DFT results

[OFR2] Ta2WTi in Fm-3m: unit cell volume (Z = 4) = 269.2 Å³